{"formula": "La3SbS6", "sg": "Cmc21", "case": "interstitial La, in the growth that favours it most", "xc": "r2SCAN+rVV10 with HSE06 band edges", "remark": "further charges may be stable", "formation energy with Fermi level in mid gap [eV]": 2.79}